Q: What does r2SCAN meta-GGA give for KAg$_{9}$Al$_{2}$ (I4$_{1}$/amd)?
A: The total magnetic moment is 0.00 μB per formula unit.

Task: estimate the r2SCAN meta-GGA result for KH$_{3}$F$_{4}$ (R3).
Answer: total magnetic moment 0.00 μB per formula unit

Q: What does DFT (PBE) give for KAg$_{2}$AsO$_{4}$ (I-42m)?
A: The total magnetic moment is 0.00 μB per formula unit.

Task: estimate the r²SCAN+rVV10 result for BiCuW$_{2}$O$_{8}$ (P-1).
Answer: total magnetic moment 0.00 μB per formula unit

Task: estimate the HSE06 hybrid DFT result for RhNiAl (P3m1) (remark: doubtful; another spin order may be lower).
Answer: total magnetic moment 0.93 μB per formula unit

Task: estimate the r2SCAN meta-GGA result for Sr$_{12}$RuGe$_{3}$H$_{6}$O$_{4}$ (Im-3).
Answer: total magnetic moment 0.00 μB per formula unit

Task: estimate the r2SCAN meta-GGA result for Cu3AsSe4 (P-43m).
Answer: total magnetic moment 0.00 μB per formula unit

Task: estimate the r2SCAN meta-GGA result for Sr2Cu3As4 (P-4m2).
Answer: total magnetic moment 0.00 μB per formula unit

Q: What does r2SCAN meta-GGA give for Li$_{7}$Si$_{2}$O$_{6}$(AsO$_{4}$) (Cm)?
A: The total magnetic moment is 0.00 μB per formula unit.

Task: estimate the DFT (PBEsol) result for VRhPd6 (P4/mmm).
Answer: total magnetic moment 0.00 μB per formula unit

Task: estimate the DFT (PBE) result for PbTaSe$_{2}$ (P-6m2).
Answer: total magnetic moment 0.00 μB per formula unit

Q: What does r²SCAN+rVV10 give for Ta$_{9}$RhSb$_{2}$ (P-3c1)?
A: The total magnetic moment is 0.00 μB per formula unit.

Task: estimate the HSE06 hybrid DFT result for Fe2RuAl3 (P4/mmm) (remark: doubtful: it relaxed to a cell whose proportions differ from the given one's by over 8%; other calculations of this phase find no net moment).
Answer: total magnetic moment 5.22 μB per formula unit

Q: What does rev-vdW-DF2 give for TiV$_{3}$SSe$_{7}$ (Pm) (remark: another spin order may be lower)?
A: The total magnetic moment is 2.89 μB per formula unit.

Q: What does r2SCAN meta-GGA give for BaSrMn2As4 (Amm2)?
A: The total magnetic moment is 0.00 μB per formula unit.

Task: estimate the r2SCAN meta-GGA result for ThZr$_{2}$GeO$_{8}$ (I-42m).
Answer: total magnetic moment 0.00 μB per formula unit

Q: What does r2SCAN meta-GGA give for Lu$_{3}$O$_{4}$F (Cmc2$_{1}$)?
A: The total magnetic moment is 0.00 μB per formula unit.

Task: estimate the r²SCAN+rVV10 result for La$_{2}$InAlO$_{6}$ (Cmc2$_{1}$).
Answer: total magnetic moment 0.00 μB per formula unit

Q: What does r²SCAN+U+rVV10 give for FeIrBr6 (P-31c)?
A: The total magnetic moment is 0.00 μB per formula unit.

Task: estimate the r2SCAN meta-GGA result for Sc$_{3}$TaC$_{2}$ (R-3m) (remark: the magnetic order is undecided).
Answer: total magnetic moment 0.00 μB per formula unit

Q: What does DFT (PBEsol) give for VMnGaC (P-3m1)?
A: The total magnetic moment is 2.22 μB per formula unit.

Q: What does HSE06 hybrid DFT give for Be2Ga4Sn2SiO14 (P31)?
A: The total magnetic moment is 0.00 μB per formula unit.

Task: estimate the r2SCAN meta-GGA result for VAu (P4/mmm).
Answer: total magnetic moment 0.00 μB per formula unit

Task: estimate the rVV10 result for SnAsTe (R-3m).
Answer: total magnetic moment 0.00 μB per formula unit

Q: What does r²SCAN+rVV10 give for AgGa$_{15}$Ge$_{4}$Sb$_{8}$Te$_{4}$ (Cm)?
A: The total magnetic moment is 0.00 μB per formula unit.

Task: estimate the r2SCAN meta-GGA result for PdHfF$_{6}$ (Fm-3m).
Answer: total magnetic moment 0.00 μB per formula unit

Q: What does r²SCAN+U give for RbTi$_{2}$V$_{3}$O$_{12}$ (R-3c)?
A: The total magnetic moment is 0.00 μB per formula unit.

Task: estimate the r²SCAN+U result for K$_{3}$Mg$_{2}$CoF$_{9}$ (P-3m1).
Answer: total magnetic moment 3.0 μB per formula unit

Task: estimate the r²SCAN+rVV10 result for P$_{2}$BrCl$_{7}$ (Cm).
Answer: total magnetic moment 0.00 μB per formula unit

Task: estimate the DFT (PBE) result for antiperovskite Li$_{3}$OBr.
Answer: total magnetic moment 0.00 μB per formula unit

Q: What does r2SCAN meta-GGA give for NiHfS2 (P3m1)?
A: The total magnetic moment is 0.00 μB per formula unit.

Task: estimate the r²SCAN+rVV10 result for LiPb4MnTa5S11 (R3m) (remark: the magnetic order is undecided).
Answer: total magnetic moment 0.00 μB per formula unit